formula & symmetry & method & remark & result \\
\hline
ScZrSnC & P63mc, #186 & PET-OMAD-S (machine-learned potential) & - & unit cell volume 141.2 Å³; number of atoms in the cell 8; volume per atom 17.65 Å³ \\
BaCaAl4Si4O16 & P-1 & DFT (r2SCAN) & - & unit cell volume (52 atoms) 711.9 Å³ \\
Sr4Ru2CoNiSi4 & Fmm2 & r2SCAN+rVV10 & - & cell volume V 1136 Å³; number of atoms in the cell 48 \\
Pt3Au2 & R-3m, #166 & DFT (r2SCAN) & - & conventional cell volume (hexagonal axes, 15 atoms) 241.9 Å³ \\
NaSbTe2 & R-3m, #166 & DFT-PBEsol & - & conventional cell volume (hexagonal axes, Z = 3) 370.5 Å³ \\
Pt2Si & I4/mmm & SevenNet-l3i5 (machine-learned potential) & doubtful & unit-cell volume (Z = 2) 94.65 Å³ \\
LaAuIn & P-62m, #189 & MACE-MPA-0 (machine-learned potential) & - & unit cell volume (9 atoms) 234.2 Å³; volume per atom 26.02 Å³ \\
TiNbPtAl5 & Pmm2, #25 & AM05 & - & cell volume V 123.4 Å³; number of atoms in the cell 8 \\
WMo & C2/m & DFT-PBEsol & - & cell volume V 248.3 Å³; number of atoms in the cell 16 \\
In2PAs & P3m1, #156 & DFT-PBE & - & volume of the conventional unit cell 113.0 Å³; number of formula units Z 1 \\
Zr2TaB6 & P6/mmm, #191 & DFT (r2SCAN) & - & volume of the unit cell 88.65 Å³; number of atoms in the cell 9; volume per atom 9.850 Å³ \\
CsScGeBr6 & P312, #149 & DFT (r2SCAN) & - & unit cell volume (9 atoms) 354.5 Å³ \\
Ti5WC2 & Pm & DFT-PBEsol & - & cell volume V 110.8 Å³; number of atoms in the cell 8; volume per atom 13.86 Å³ \\
TlCuO2 & Cmcm, #63 & vdW-DF-cx & - & volume of the conventional unit cell (16 atoms) 291.8 Å³ \\
WNbS2Se2 & P-6m2, #187 & HSE06+D3(BJ) & - & volume of the unit cell (6 atoms) 110.9 Å³; volume per atom 18.49 Å³ \\
HfCu6Al6 & Immm & DFT (r2SCAN) & - & volume of the unit cell (26 atoms) 357.0 Å³ \\
MoIr6Sn & P-6m2, #187 & DFT-PBE & - & unit-cell volume 121.8 Å³; number of formula units Z 1; volume per atom 15.22 Å³ \\
Ga2Si2O7 & C2/c, #15 & MACE-MPA-0 (machine-learned potential) & - & unit cell volume 502.7 Å³; number of formula units Z 4; volume per atom 11.43 Å³ \\
AlVBO4 & Pnma & DFT (r2SCAN) & - & unit cell volume 239.1 Å³; number of formula units Z 4; volume per atom 8.540 Å³ \\
Au2SbI & P21/m & r2SCAN+rVV10 & - & volume of the unit cell 2277 Å³; number of atoms in the cell 80; volume per atom 28.46 Å³ \\
Ba2CaAs2 & P21/c, #14 & r2SCAN+rVV10 & - & unit-cell volume (Z = 4) 703.4 Å³ \\
YCd & R-3m, #166 & PET-OMat-S (machine-learned potential) & - & unit cell volume (hexagonal axes, 6 atoms) 158.4 Å³ \\
CoSeS & Pmn21, #31 & MACE-MPA-0 (machine-learned potential) & - & unit cell volume (6 atoms) 92.68 Å³ \\
Fr2TlInCl6 & Fm-3m, #225 & hybrid DFT (HSE06) & - & cell volume 1416 Å³; number of formula units Z 4 \\
Na2Mg2PSb & P4mm & vdW-DF-C09 & - & cell volume (6 atoms) 145.3 Å³ \\
Ti2FeIrSb2 & R3m & DFT (r2SCAN) & - & unit cell volume (hexagonal axes, 18 atoms) 334.1 Å³; volume per atom 18.56 Å³ \\
Ba3ScBi2O9 & P-3m1, #164 & MACE-MPA-0 (machine-learned potential) & - & unit cell volume 238.2 Å³; number of atoms in the cell 15 \\
MgLaGa4 & F-43m, #216 & MACE-MPA-0 (machine-learned potential) & - & unit-cell volume (24 atoms) 502.2 Å³ \\
Pt2CuGa & Fm-3m, #225 & HSEsol & - & volume of the unit cell (16 atoms) 217.6 Å³; volume per atom 13.60 Å³ \\
GeC & Imm2, #44 & rev-vdW-DF2 & - & unit-cell volume (Z = 8) 254.8 Å³; volume per atom 15.93 Å³ \\
Ca3Ni2Ge4 & C2/m, #12 & DFT (r2SCAN) & - & cell volume 353.3 Å³; number of atoms in the cell 18 \\
Na2ZrCl6 & R-3, #148 & r2SCAN+rVV10 & - & unit cell volume (hexagonal axes, 27 atoms) 689.0 Å³ \\